First-principles data

## CuGeAsS [R3m]
r²SCANh results
unit cell volume (hexagonal axes): 239.8 Å³
number of atoms in the cell: 12

## AlGaN2 [P3m1]
PBE results
volume of the unit cell: 179.2 Å³
number of formula units Z: 4

## O6OsRa2 [Fm-3m]
r2SCAN results
unit-cell volume (Z = 4): 592.6 Å³

## CoGa2NiPt2 [P-1]
PET-OMat-S (machine-learned potential) results
unit cell volume (Z = 1): 82.02 Å³
volume per atom: 13.67 Å³

## In2STe [R-3m]
PBEsol results
unit cell volume (hexagonal axes): 301.9 Å³
number of formula units Z: 3

## AuNi2Sn4 [C2/m]
r2SCAN results
unit cell volume (Z = 2): 276.3 Å³

## Ni6Pt [R-3]
EAM (force field) results
unit cell volume (hexagonal axes): 233.9 Å³
number of formula units Z: 3
volume per atom: 11.14 Å³

## cadmium tetraphosphide [P2_1/c]
PET-MAD-S 1.6 (machine-learned potential) results
unit cell volume: 207.2 Å³
number of atoms in the cell: 10

## CsF6LiNi [P312]
r2SCAN results
conventional cell volume: 145.6 Å³
number of atoms in the cell: 9

## Ba2ZnS3 [C2/m]
r2SCAN results
volume of the conventional unit cell: 662.6 Å³
number of formula units Z: 4
volume per atom: 27.61 Å³

## MoSbSi [I4mm]
LDA results
cell volume (6 atoms): 98.93 Å³

## yttrium hypocarbide [Fd-3m]
PBEsol results
volume of the conventional unit cell: 1064 Å³
number of formula units Z: 16

## anatase hafnium dioxide
r2SCAN results
volume of the unit cell (12 atoms): 165.8 Å³
volume per atom: 13.82 Å³

## Cd2HgMgTe4 [I-4]
r2SCAN results
conventional cell volume: 556.7 Å³
number of formula units Z: 2
volume per atom: 34.79 Å³

## AgGd2Os [P4/mmm]
r2SCAN results
unit cell volume: 89.40 Å³
number of atoms in the cell: 4
volume per atom: 22.35 Å³

## NBT [P4mm]
r2SCAN results
conventional cell volume: 126.4 Å³
number of atoms in the cell: 10